Computed values

DFT (PBEsol) predicts that ThZnSe3 in Cmcm has a volume of the conventional unit cell (20 atoms) of 457.1 Å³ and a volume per atom of 22.86 Å³.

DFT (PBEsol) predicts that La2AgAuGa4 in Amm2 has a volume of the conventional unit cell of 326.9 Å³, a number of formula units Z of 2 and a volume per atom of 20.43 Å³.

DFT (PBEsol) predicts that SrZnSi2N4 in I-4 has a volume of the conventional unit cell of 187.2 Å³ and a number of formula units Z of 2.

r2SCAN+rVV10 predicts that K2LiAlH3F3 in R-3m has a volume of the conventional unit cell (hexagonal axes) of 720.6 Å³ and a number of atoms in the cell of 60.

hybrid DFT (HSE06) predicts that Ga4Al2P5Sb in P3m1 has a volume of the conventional unit cell of 261.3 Å³ and a number of formula units Z of 1.

DFT (r2SCAN) predicts that Sc2Rh in Fd-3m has a volume of the conventional unit cell of 1851 Å³, a number of formula units Z of 32 and a volume per atom of 19.28 Å³.

DFT (r2SCAN) gives W2CuSn in P4/nmm a volume of the conventional unit cell of 132.9 Å³, a number of formula units Z of 2 and a volume per atom of 16.61 Å³.

EAM (force field) predicts that Ni5Cu3 in Cmmm has a volume of the conventional unit cell (16 atoms) of 179.7 Å³ and a volume per atom of 11.23 Å³.